{"compound": "TaNbMo2O8", "space_group": "P-1", "method": "DFT (PBE)", "conventional cell volume [Å³]": 131.0, "number of formula units Z": 1}
{"compound": "Cs4Tl4Te4SeS", "space_group": "P-1", "method": "PET-OMat-S+D3(BJ) (machine-learned potential)", "volume of the unit cell [Å³]": 591.9, "number of formula units Z": 1, "volume per atom [Å³]": 42.28}
{"compound": "WSn2", "space_group": "P6222", "method": "PET-OMat-S (machine-learned potential)", "cell volume V [Å³]": 179.3, "number of atoms in the cell": 9, "volume per atom [Å³]": 19.92}
{"compound": "PdAs2", "space_group": "P-1", "method": "r2SCAN+rVV10", "conventional cell volume [Å³]": 115.0, "number of formula units Z": 2}
{"compound": "MgTaCo2", "space_group": "Fm-3m", "method": "MACE-MPA-0 (machine-learned potential)", "volume of the conventional unit cell [Å³]": 220.6, "number of formula units Z": 4}
{"compound": "Sr2TiAlO6", "space_group": "Fm-3m", "method": "SCAN", "conventional cell volume (40 atoms) [Å³]": 455.6}
{"compound": "MgCdSn2O6", "space_group": "R3", "method": "SevenNet-0 (machine-learned potential)", "volume of the conventional unit cell (hexagonal axes) [Å³]": 375.7, "number of atoms in the cell": 30, "volume per atom [Å³]": 12.52}
{"compound": "aluminum diboride", "space_group": "P6/mmm", "method": "r2SCAN meta-GGA", "unit cell volume [Å³]": 25.47, "number of atoms in the cell": 3, "volume per atom [Å³]": 8.490}
{"compound": "In2PN", "space_group": "P-4m2", "method": "PET-OMAD-S (machine-learned potential)", "unit cell volume (Z = 1) [Å³]": 80.12}
{"compound": "La2ZrN2Se2", "space_group": "I4/mmm", "method": "DFT (PBEsol)", "cell volume (Z = 2) [Å³]": 275.4}
{"compound": "Ag2AlGaS4", "space_group": "I-4", "method": "PBEsol+D3(BJ)", "cell volume V [Å³]": 323.4, "number of atoms in the cell": 16, "volume per atom [Å³]": 20.21}
{"compound": "NaLiBi2O6", "space_group": "R3", "method": "MACE-MPA-0 (machine-learned potential)", "unit cell volume (hexagonal axes) [Å³]": 391.7, "number of atoms in the cell": 30, "volume per atom [Å³]": 13.06}
{"compound": "InPbSe2", "space_group": "P4/mmm", "method": "r2SCAN meta-GGA", "volume of the conventional unit cell (4 atoms) [Å³]": 110.3}
{"compound": "Ta4CN", "space_group": "P-3m1", "method": "AM05", "volume of the conventional unit cell (6 atoms) [Å³]": 80.14}
{"compound": "SrTiO3", "space_group": "R3m", "method": "PBEsol+U", "remark": "doubtful: this method may have relaxed the cell to another structure than the given one", "unit-cell volume (hexagonal axes) [Å³]": 180.0, "number of formula units Z": 3}
{"compound": "ZrVN2", "space_group": "P4/mmm", "method": "r2SCAN meta-GGA", "remark": "doubtful", "unit-cell volume (4 atoms) [Å³]": 43.66}